Crystal & Symmetry & Theory & Result \\
\hline
Pb₂Si₃O₈ & #12 & MACE-MPA-0 (machine-learned potential) & conventional cell volume (Z = 2) 348.2 Å³ \\
spessartine (Mn₃Al₂Si₃O₁₂) & - & rVV10 & conventional cell volume 1619 Å³; number of formula units Z 8 \\
caesium peroxide & #71 & PET-OMAD-S (machine-learned potential) & conventional cell volume (8 atoms) 200.8 Å³ \\
Re₂MoO₉ & #164 & PET-MAD-S 1.6 (machine-learned potential) & conventional cell volume (Z = 1) 159.4 Å³; volume per atom 13.28 Å³ \\
NaHg₂In₂ & #139 & DFT-r2SCAN & conventional cell volume (10 atoms) 270.5 Å³ \\
Sc₃In₅ & #65 & DFT-r2SCAN & conventional cell volume (16 atoms) 360.3 Å³ \\
Cs2UHfTe6 & Fm-3m & r²SCAN+rVV10 & conventional cell volume (40 atoms) 1529 Å³ \\
InAl2SnSe6 & C2/c & r²SCAN+rVV10 & conventional cell volume (Z = 4) 1016 Å³ \\
CaPd₂Pb & #71 & DFT-r2SCAN & conventional cell volume 159.4 Å³; number of formula units Z 2; volume per atom 19.92 Å³ \\
La₅ScO₉ & #156 & DFT (LDA) & conventional cell volume 221.7 Å³; number of formula units Z 1; volume per atom 14.78 Å³ \\
AlB₂N₂P & #44 & DFT-HSE06 & conventional cell volume 107.2 Å³; number of atoms in the cell 12 \\
V₄FeRu & #123 & DFT-r2SCAN & conventional cell volume 78.12 Å³; number of atoms in the cell 6; volume per atom 13.02 Å³ \\
Sc₅Si₃ & #140 & DFT-PBE & conventional cell volume 626.9 Å³; number of formula units Z 4; volume per atom 19.59 Å³ \\
P-copper tungsten sulfide & - & HSE06+D3 & conventional cell volume 144.6 Å³; number of atoms in the cell 7 \\
Cu₂ZnSiSSe₃ & #8 & DFT-PBEsol & conventional cell volume 318.0 Å³; number of atoms in the cell 16 \\
Sn₃Si₅ & #25 & DFT-PBEsol & conventional cell volume 199.2 Å³; number of formula units Z 1; volume per atom 24.90 Å³ \\
calcium subnitride & #166 & LAK & conventional cell volume (hexagonal axes) 218.4 Å³; number of atoms in the cell 9 \\
CaMo₂O₄ & #227 & r²SCAN+U & conventional cell volume (56 atoms) 764.4 Å³ \\
potassium hexafluoroyttrate & #14 & PBE0 & conventional cell volume (Z = 2) 379.8 Å³ \\
KAg₂TaS₄ & #121 & r²SCAN+rVV10 & conventional cell volume 352.3 Å³; number of formula units Z 2 \\
LiZr3 & Pmmn & DFT-r2SCAN & conventional cell volume (8 atoms) 172.1 Å³ \\
Cs₄IrS₂O₂ & #2 & SevenNet-0 (machine-learned potential) & conventional cell volume 283.9 Å³; number of atoms in the cell 9 \\
Nb3V3Sn2 & Pmm2 & DFT-r2SCAN & conventional cell volume 137.1 Å³; number of atoms in the cell 8 \\
HfPd₃ & #194 & DFT-r2SCAN & conventional cell volume (8 atoms) 126.1 Å³; volume per atom 15.76 Å³ \\
Sr₂Ga₃Si & #187 & DFT-r2SCAN & conventional cell volume (6 atoms) 148.7 Å³; volume per atom 24.78 Å³ \\
La₂Au₃Sn₆ & #107 & DFT-r2SCAN & conventional cell volume (22 atoms) 571.6 Å³ \\
ScGaY2N4 & Cmmm & DFT (LDA) & conventional cell volume 197.7 Å³; number of atoms in the cell 16 \\
Cu₂SnGeO₄ & #164 & DFT-PBE & conventional cell volume 115.8 Å³; number of formula units Z 1; volume per atom 14.47 Å³ \\
BeCu2Br4 & I-42m & DFT-PBEsol & conventional cell volume 320.6 Å³; number of formula units Z 2; volume per atom 22.90 Å³ \\
Ag₂NiO₂ & #12 & DFT-r2SCAN & conventional cell volume 119.4 Å³; number of atoms in the cell 10; volume per atom 11.94 Å³ \\
Ba₄Sn₃O₁₀ & #139 & rigid-ion Morse (force field) & conventional cell volume (34 atoms) 510.5 Å³ \\
Cr₂Ga₃Si & #64 & DFT-r2SCAN & conventional cell volume 2154 Å³; number of formula units Z 24; volume per atom 14.96 Å³ \\